Computed values

formula	symmetry	method	intrinsic coherence length ξ$_{0}$ from r²SCAN [nm]	λ$_{L}$ (clean limit, r2SCAN) [nm]	r2SCAN-calculated λ × mean-squared phonon energy [meV²]	Allen-Dynes logarithmic average frequency ω$_{ln}$ calculated with the r2SCAN functional [meV]
tin arsenide (Sn$_{4}$As$_{3}$)	R$\bar{3}$m, #166	r²SCAN	950	49	94	11.5